DFT results

compound & symmetry & method & remark & result \\
\hline
YCuSe2 & P3m1 & PET-OMat-S (machine-learned potential) & - & unit cell volume 93.39 Å³; number of formula units Z 1 \\
ordered Hf$_{0.5}$Zr$_{0.5}$Se$_2$ & P2/m & HSE06+D3(BJ) & - & unit cell volume 145.7 Å³; number of atoms in the cell 6 \\
Si5C & P3m1 & HSEsol & - & unit cell volume (Z = 1) 98.61 Å³ \\
ordered Sn$_{1.5}$Si$_{0.5}$C & P3m1 & LDA & - & volume of the conventional unit cell 109.7 Å³; number of atoms in the cell 6; volume per atom 18.28 Å³ \\
CdZn$_2$O$_3$ & P6$_3$mc & PBEsol & - & unit cell volume (Z = 2) 157.0 Å³; volume per atom 13.08 Å³ \\
RhO(OH) & Pmn2$_1$ & r2SCAN & - & conventional cell volume 65.84 Å³; number of atoms in the cell 8; volume per atom 8.230 Å³ \\
CO$_2$ & P4$_2$/mnm & rVV10 & doubtful: two programs disagree under rVV10 & volume of the conventional unit cell 83.75 Å³; number of atoms in the cell 6; volume per atom 13.96 Å³ \\
Ti2WRh3 & P4/mmm & HSEsol & - & unit cell volume 85.08 Å³; number of formula units Z 1; volume per atom 14.18 Å³ \\
Sr$_3$Ag$_2$Zn$_4$ & C2/m & r2SCAN & - & unit cell volume 462.8 Å³; number of atoms in the cell 18 \\
SrAgP & P63/mmc & PBE & - & unit cell volume 142.3 Å³; number of atoms in the cell 6; volume per atom 23.71 Å³ \\
In2GaN3 & Cmc21 & PBE & - & cell volume (24 atoms) 348.3 Å³; volume per atom 14.51 Å³ \\
Sr2TeCl2 & P-3m1 & r2SCAN & - & unit cell volume (5 atoms) 161.1 Å³ \\
γ-Si3N4 & Fd-3m & WC & - & volume of the unit cell 469.3 Å³; number of atoms in the cell 56 \\
Hf$_6$AuSn & Pm$\bar{3}$ & HSE06 & - & unit-cell volume (Z = 1) 168.4 Å³ \\
WRu$_2$Ir & Ama2 & HSE06 & - & volume of the conventional unit cell (Z = 4) 223.1 Å³; volume per atom 13.94 Å³ \\
Cu$_2$ZnI$_4$ & I$\bar{4}$2m & r²SCAN+D3(BJ)-ATM & - & unit-cell volume (Z = 2) 427.9 Å³ \\